Calculations on NbPd3Pt4 (I4/mmm) with r2SCAN yield a lightness in the CIE L*a*b* color space of 85, a CIE 1976 a* coordinate of 0.00, a b* of 5 and a C* value in CIELAB color space of 5.
With r2SCAN, we obtain for Mg2Ir3Zn6 (C2/m) a lightness in the CIE L*a*b* color space of 73, a CIE 1976 a* coordinate of 4, a b* of 1 and a C* value in CIELAB color space of 4.
Calculations on KRh2P2 (I4/mmm) with r2SCAN yield a lightness in the CIE L*a*b* color space of 66, a CIE 1976 a* coordinate of 1, a b* of -11 and a C* value in CIELAB color space of 11.
With r2SCAN, we obtain for V4CrRu (Cmmm) a lightness in the CIE L*a*b* color space of 83, a CIE 1976 a* coordinate of -2, a b* of 3 and a C* value in CIELAB color space of 4.
With r2SCAN, we obtain for CaSc5In6 (Immm) a lightness in the CIE L*a*b* color space of 78, a CIE 1976 a* coordinate of 0.00, a b* of -1 and a C* value in CIELAB color space of 1.
With r2SCAN, we obtain for ordered Zr0.25Ti0.75Pd3 (P4/mmm) a lightness in the CIE L*a*b* color space of 85, a CIE 1976 a* coordinate of -2, a b* of 7 and a C* value in CIELAB color space of 7.
Calculations on Ti4AlC3 (P6_3/mmc) with r2SCAN yield a lightness in the CIE L*a*b* color space of 76, a CIE 1976 a* coordinate of 4, a b* of 2 and a C* value in CIELAB color space of 4.
With r2SCAN, we obtain for NiGa5 (I4/mcm) a lightness in the CIE L*a*b* color space of 88, a CIE 1976 a* coordinate of 0.00, a b* of 1 and a C* value in CIELAB color space of 1.
With r2SCAN, we obtain for DyCuSi (P6_3/mmc) a lightness in the CIE L*a*b* color space of 76, a CIE 1976 a* coordinate of 6, a b* of 22 and a C* value in CIELAB color space of 23.
Calculations on TiTa3Nb3 (P2_1/m) with r2SCAN yield a lightness in the CIE L*a*b* color space of 74, a CIE 1976 a* coordinate of 4, a b* of -2 and a C* value in CIELAB color space of 5.
With r2SCAN, we obtain for TiPdAu4 (C2/m) a lightness in the CIE L*a*b* color space of 81, a CIE 1976 a* coordinate of 0.00, a b* of -2 and a C* value in CIELAB color space of 2.
With r2SCAN, we obtain for NdGa2 (P6/mmm) a lightness in the CIE L*a*b* color space of 73, a CIE 1976 a* coordinate of -8, a b* of 1 and a C* value in CIELAB color space of 8.
Calculations on Y4GaI5 (C2/m) with r²SCAN+rVV10 yield a lightness in the CIE L*a*b* color space of 55, a CIE 1976 a* coordinate of 7, a b* of 3 and a C* value in CIELAB color space of 8.
With r2SCAN, we obtain for Fe6Co (R-3) a lightness in the CIE L*a*b* color space of 78, a CIE 1976 a* coordinate of 0.00, a b* of 3 and a C* value in CIELAB color space of 3.
Calculations on MgNiSn (Pnma) with r2SCAN yield a lightness in the CIE L*a*b* color space of 71, a CIE 1976 a* coordinate of 7, a b* of 1 and a C* value in CIELAB color space of 7.
Calculations on LaRhSn (C2/m) with r2SCAN yield a lightness in the CIE L*a*b* color space of 74, a CIE 1976 a* coordinate of -1, a b* of 3 and a C* value in CIELAB color space of 3.